DFT results

hybrid DFT (HSE06) predicts that MnAu2Ga (No. 225) has a cell volume V (Z = 4) of 269.3 Å³. r2SCAN+D3(BJ) gives RbKAlF5 (Pmmm) a cell volume V (Z = 1) of 133.5 Å³ and a volume per atom of 16.69 Å³. revPBE predicts that MnI2 (P-3m1) (remark: it relaxed far from the starting structure) has a cell volume V of 146.0 Å³ and a number of formula units Z of 1. DFT (r2SCAN) gives MoAu5 (Cmmm) (remark: not the ground state) a cell volume V (12 atoms) of 211.4 Å³. PET-MAD-S 1.6 (machine-learned potential) predicts that Li2MgI4 (No. 74) has a cell volume V of 849.4 Å³ and a number of atoms in the cell of 28. DFT (PBEsol) predicts that In3Sb2 (P-3m1) has a cell volume V (Z = 1) of 147.8 Å³. MACE-MPA-0 (machine-learned potential) predicts that YSc2AlN4 (No. 123) has a cell volume V of 95.31 Å³ and a number of formula units Z of 1. DFT (r2SCAN) gives Ag2CuSnS4 (No. 82) a cell volume V of 354.7 Å³ and a number of atoms in the cell of 16.